Calculated properties

According to HSE06 + spin-orbit coupling, negative charge carriers (e⁻) in F7Sb2 (space group P21/m, monoclinic) has a (S²σ/τ)_max at T = 300 K of 9.8 ×10¹⁰ W/(m K² s) and a (S²σ/τ)_max at T = 600 K of 15 ×10¹⁰ W/(m K² s).

At the r²SCAN + spin-orbit coupling level, holes in rock-salt GaN (space group Fm-3m) (remark: The undoped crystal's own electrons and holes change the coefficient by 10 μV/K or more up to 10¹⁸ per cm³ at 900 K, and the second set's often at heavier doping and lower temperature too. Those values hang on the gap, and on giving electrons and holes the same relaxation time. r2SCAN usually makes a gap too narrow. HSE06 gives these bands a gap of 1.90 eV) shows a (S²σ/τ)_max at T = 300 K of 100 ×10¹⁰ W/(m K² s), a (S²σ/τ)_max at T = 600 K of 230 ×10¹⁰ W/(m K² s) and a (S²σ/τ)_max at T = 900 K of 320 ×10¹⁰ W/(m K² s).

According to HSE06 + spin-orbit coupling, hole carriers in Bi2Cu2O2SSe (space group P4mm, tetragonal) has a (S²σ/τ)_max at T = 300 K of 23 ×10¹⁰ W/(m K² s), a (S²σ/τ)_max at T = 600 K of 45 ×10¹⁰ W/(m K² s) and a (S²σ/τ)_max at T = 900 K of 62 ×10¹⁰ W/(m K² s).

According to r²SCAN + spin-orbit coupling, negative charge carriers (e⁻) in iodosyl trifluoride (space group P212121, orthorhombic) has a (S²σ/τ)_max at T = 900 K of 15 ×10¹⁰ W/(m K² s).

According to HSE06 + spin-orbit coupling, negative charge carriers (e⁻) in sulvanite-type copper tantalum telluride has a (S²σ/τ)_max at T = 300 K of 14 ×10¹⁰ W/(m K² s), a (S²σ/τ)_max at T = 600 K of 29 ×10¹⁰ W/(m K² s) and a (S²σ/τ)_max at T = 900 K of 39 ×10¹⁰ W/(m K² s).

At the r²SCAN + spin-orbit coupling level, negative charge carriers (e⁻) in cinnabar-type mercury selenide (space group P3221, trigonal) (remark: The undoped crystal's own electrons and holes change the coefficient by 10 μV/K or more up to 10¹⁸ per cm³ at 900 K, and the second set's often at heavier doping and lower temperature too. Those values hang on the gap, and on giving electrons and holes the same relaxation time. r2SCAN usually makes a gap too narrow. HSE06 gives these bands a gap of 1.40 eV) shows a largest ratio of power factor to scattering time at 300 K with a thermopower of at least 100 μV/K in magnitude of 3.6 ×10¹⁰ W/(m K² s) and a largest ratio of power factor to scattering time at 600 K with a thermopower of at least 100 μV/K in magnitude of 9.5 ×10¹⁰ W/(m K² s).

According to r²SCAN + spin-orbit coupling, negative charge carriers (e⁻) in In2MgS2Se2 (space group R-3m, rhombohedral) has a (S²σ/τ)_max at T = 300 K of 1.7 ×10¹⁰ W/(m K² s), a (S²σ/τ)_max at T = 600 K of 4.6 ×10¹⁰ W/(m K² s) and a (S²σ/τ)_max at T = 900 K of 8.1 ×10¹⁰ W/(m K² s).

At the HSE06 + spin-orbit coupling level, holes in CdSeO4 (space group Pmn21) shows a (S²σ/τ)_max at T = 300 K of 34 ×10¹⁰ W/(m K² s), a (S²σ/τ)_max at T = 600 K of 46 ×10¹⁰ W/(m K² s) and a (S²σ/τ)_max at T = 900 K of 48 ×10¹⁰ W/(m K² s).